Calculated properties

Crystal	Symmetry	Case	Functional	Result
ZrHfO4	Pc, no. 7	lanthanum–vacancy complex (La_Hf–V_O), an ordered alloy	r2SCAN	binding energy (positive if they attract) (La_Hf(0) + v_O(+2) → La_Hf–v_O(+2)) 0.91 eV; binding energy (positive if they attract) (La_Hf(-1) + v_O(+2) → La_Hf–v_O(+1)) 1.26 eV; binding energy (positive if they attract) (La_Hf(-1) + v_O(+1) → La_Hf–v_O(0)) 1.07 eV; binding energy (positive if they attract) (La_Hf(-1) + v_O(0) → La_Hf–v_O(-1)) 0.39 eV; binding energy (positive if they attract) (La_Hf(-1) + v_O(-1) → La_Hf–v_O(-2)) 0.32 eV; binding energy (positive if they attract) (La_Hf(-1) + v_O(-2) → La_Hf–v_O(-3)) 0.40 eV
Ir2Y6O	P2_1/c, no. 14	-	r2SCAN	electrons per atom (filled shells, Y 4d) 1.9; band centre from the Fermi level (filled shells, Y 4d) -2.03 eV; electrons per atom (filled shells, Ir 5d) 8.1; band centre from the Fermi level (filled shells, Ir 5d) -2.81 eV; electrons per atom (filled shells, O 2p) 4.9; band centre from the Fermi level (filled shells, O 2p) -5.80 eV
CrLi2O4	Pmn2_1, no. 31	-	r2SCAN	calculated band gap 3.30 eV
CdPb4S3Se2	R3m, no. 160	(11-20) face, 4.2 Å film	HSE06	surface ionization energy 5.37 eV